Calculated properties

With r2SCAN meta-GGA, we obtain for Zr5CBi3 (P63/mcm) an interband ε2 (3 eV) of 13 and an interband ε2 (5 eV) of 12.
Calculations on Y8Ge3PSe4 (R-3m) with r2SCAN meta-GGA yield an interband ε2 (3 eV) of 8.1 and an interband ε2 (5 eV) of 7.2.
Calculations on Al3PtNb12 (Pmmm) with r2SCAN meta-GGA yield an interband ε2 (0.5 eV) of 133, an interband ε2 (0.75 eV) of 74, an interband ε2 (1 eV) of 50, an interband ε2 (1.25 eV) of 42, an interband ε2 (1.5 eV) of 37 and an interband ε2 (2 eV) of 30.
Calculations on ZrNbTe4 (C2/m) with r2SCAN+rVV10 yield an interband ε2 (3 eV) of 7.1 and an interband ε2 (5 eV) of 9.7.
Calculations on FeRh4ZnGa2 (P4/mmm) with r2SCAN meta-GGA yield an interband ε2 (0.5 eV) of 20, an interband ε2 (0.75 eV) of 24, an interband ε2 (1 eV) of 19, an interband ε2 (1.25 eV) of 23, an interband ε2 (1.5 eV) of 24 and an interband ε2 (2 eV) of 26.
Calculations on Mn3SiC (Cmcm) with r2SCAN meta-GGA yield an interband ε2 (0.5 eV) of 44, an interband ε2 (0.75 eV) of 37, an interband ε2 (1 eV) of 30, an interband ε2 (1.25 eV) of 27, an interband ε2 (1.5 eV) of 27 and an interband ε2 (2 eV) of 19.
With r2SCAN meta-GGA, we obtain for Sn2Hf2Sc2N (I4/mmm) an interband ε2 (3 eV) of 12 and an interband ε2 (5 eV) of 8.9.
Calculations on Pt4Ca2LiSi3 (P-4m2) with r2SCAN meta-GGA yield an interband ε2 (0.5 eV) of 61, an interband ε2 (0.75 eV) of 45, an interband ε2 (1 eV) of 33, an interband ε2 (1.25 eV) of 26, an interband ε2 (1.5 eV) of 25 and an interband ε2 (2 eV) of 11.
With r2SCAN+rVV10, we obtain for La3SbN (P63/mmc) an interband ε2 (0.5 eV) of 50, an interband ε2 (0.75 eV) of 38, an interband ε2 (1 eV) of 25, an interband ε2 (1.25 eV) of 16, an interband ε2 (1.5 eV) of 9.7 and an interband ε2 (2 eV) of 6.5.
With r2SCAN meta-GGA, we obtain for ordered Sc2ZnGa0.5Al0.5 (R-3m) an interband ε2 (0.5 eV) of 32, an interband ε2 (0.75 eV) of 10, an interband ε2 (1 eV) of 9.7, an interband ε2 (1.25 eV) of 18, an interband ε2 (1.5 eV) of 33 and an interband ε2 (2 eV) of 25.
Calculations on GaZn4Zr5 (P4/mmm) with r2SCAN meta-GGA yield an interband ε2 (0.5 eV) of 38, an interband ε2 (0.75 eV) of 30, an interband ε2 (1 eV) of 25, an interband ε2 (1.25 eV) of 25, an interband ε2 (1.5 eV) of 30 and an interband ε2 (2 eV) of 27.
With r2SCAN meta-GGA, we obtain for Ti2Zn (Cmcm) an interband ε2 (3 eV) of 16 and an interband ε2 (5 eV) of 6.7.
Calculations on δ-InNi (Pm-3m) with r2SCAN meta-GGA yield an interband ε2 (3 eV) of 6.7 and an interband ε2 (5 eV) of 17.
With r2SCAN meta-GGA, we obtain for Sc3Rh2Ga4 (C2/m) an interband ε2 (0.5 eV) of 50, an interband ε2 (0.75 eV) of 28, an interband ε2 (1 eV) of 20, an interband ε2 (1.25 eV) of 27, an interband ε2 (1.5 eV) of 26 and an interband ε2 (2 eV) of 19.
Calculations on NbHfC2 (P4/mmm) with r2SCAN meta-GGA yield an interband ε2 (0.5 eV) of 14, an interband ε2 (0.75 eV) of 12, an interband ε2 (1 eV) of 8.8, an interband ε2 (1.25 eV) of 7.6, an interband ε2 (1.5 eV) of 6.7 and an interband ε2 (2 eV) of 6.9.
Calculations on BaPt2BiSb (P21/m) with r2SCAN+rVV10 yield an interband ε2 (3 eV) of 9.7 and an interband ε2 (5 eV) of 8.2.
Calculations on CuYSi (P63/mmc) with r2SCAN meta-GGA yield an interband ε2 (0.5 eV) of 7.5, an interband ε2 (0.75 eV) of 8.5, an interband ε2 (1 eV) of 65, an interband ε2 (1.25 eV) of 40, an interband ε2 (1.5 eV) of 27 and an interband ε2 (2 eV) of 11.
Calculations on AuZr2 (I4/mmm) with r2SCAN meta-GGA yield an interband ε2 (0.5 eV) of 52, an interband ε2 (0.75 eV) of 52, an interband ε2 (1 eV) of 30, an interband ε2 (1.25 eV) of 27, an interband ε2 (1.5 eV) of 33 and an interband ε2 (2 eV) of 26.
With r2SCAN meta-GGA, we obtain for Pd2As (Amm2) an interband ε2 (3 eV) of 14 and an interband ε2 (5 eV) of 7.7.
Calculations on Sr3YMg4 (P4/mmm) with r2SCAN meta-GGA yield an interband ε2 (0.5 eV) of 75, an interband ε2 (0.75 eV) of 32, an interband ε2 (1 eV) of 17, an interband ε2 (1.25 eV) of 13, an interband ε2 (1.5 eV) of 10 and an interband ε2 (2 eV) of 10.
Calculations on AlY4S3 (Cmmm) with r2SCAN meta-GGA yield an interband ε2 (3 eV) of 6.6 and an interband ε2 (5 eV) of 5.2.
Calculations on Sn3GaPt4Sr2 (P-4m2) with r2SCAN meta-GGA yield an interband ε2 (3 eV) of 6.1 and an interband ε2 (5 eV) of 6.3.
Calculations on Al4Pt3IrLa2 (P-4m2) with r2SCAN meta-GGA yield an interband ε2 (3 eV) of 8.6 and an interband ε2 (5 eV) of 7.8.
With r2SCAN meta-GGA, we obtain for Ni5BaGe2 (Immm) an interband ε2 (3 eV) of 9.3 and an interband ε2 (5 eV) of 5.4.
With r2SCAN meta-GGA, we obtain for AlPtTi (P-62m) an interband ε2 (0.5 eV) of 19, an interband ε2 (0.75 eV) of 33, an interband ε2 (1 eV) of 36, an interband ε2 (1.25 eV) of 31, an interband ε2 (1.5 eV) of 38 and an interband ε2 (2 eV) of 26.
Calculations on Sn3CoCa (I4mm) with r2SCAN meta-GGA yield an interband ε2 (0.5 eV) of 41, an interband ε2 (0.75 eV) of 27, an interband ε2 (1 eV) of 47, an interband ε2 (1.25 eV) of 35, an interband ε2 (1.5 eV) of 32 and an interband ε2 (2 eV) of 21.
Calculations on RhRu2Zr4 (R-3m) with r2SCAN meta-GGA yield an interband ε2 (3 eV) of 17 and an interband ε2 (5 eV) of 15.
Calculations on Pd4Mg8Ca (I4/mmm) with r2SCAN meta-GGA yield an interband ε2 (3 eV) of 5.2 and an interband ε2 (5 eV) of 3.5.
Calculations on GaRhGe (Ima2) with r2SCAN meta-GGA yield an interband ε2 (0.5 eV) of 62, an interband ε2 (0.75 eV) of 38, an interband ε2 (1 eV) of 34, an interband ε2 (1.25 eV) of 32, an interband ε2 (1.5 eV) of 24 and an interband ε2 (2 eV) of 14.
With r2SCAN meta-GGA, we obtain for AuPt3Sr4 (Pmm2) an interband ε2 (3 eV) of 10 and an interband ε2 (5 eV) of 4.9.
Calculations on LaCo2SiP (I4mm) with r2SCAN meta-GGA yield an interband ε2 (3 eV) of 11 and an interband ε2 (5 eV) of 8.4.
With r2SCAN meta-GGA, we obtain for MgDy2Ge2 (P4/mbm) an interband ε2 (0.5 eV) of 16, an interband ε2 (0.75 eV) of 20, an interband ε2 (1 eV) of 17, an interband ε2 (1.25 eV) of 14, an interband ε2 (1.5 eV) of 15 and an interband ε2 (2 eV) of 18.